Calculated properties

We ran r2SCAN+U on NiGe₂O₅ (P6₃/mmc, hexagonal) (remark: the magnetic order is undecided) and found that its magnetic moment per formula unit is 2.0 μB.
When Sr₂CoGa₃ (P6₃/mmc, hexagonal) is calculated with r²SCAN, the magnetic moment per formula unit is 0.00 μB.
We ran PBE+U on AgCo7O8 (R-3m) and found that its magnetic moment per formula unit is 0.01 μB.
We ran RS-DDH on RbFeF₆ (R3̄m, rhombohedral) (remark: another spin order may be lower) and found that its magnetic moment per formula unit is 3.00 μB.